GaN, vacancy on the Ga sublattice adjacent to a Cd-on-Ga substitution
functional: r2SCAN
remark: Cd_Ga–v_Ga(-4) may not be converged; Cd_Ga–v_Ga can rearrange into a lower defect
binding energy of the complex for Cd_Ga^- + V_Ga^3- -> (Cd_Ga–V_Ga)^4- (positive means attraction): -1.34 eV

alpha-quartz SiO2 [P3221], B on Si's site next to interstitial F
functional: HSE06
remark: B_Si–F_i(-2) is lower with its parts further apart; B_Si–F_i can rearrange into a lower defect; F_i can rearrange into a lower defect
binding energy of the complex for B_Si^- + F_i^- -> (B_Si–F_i)^2- (positive means attraction): -1.48 eV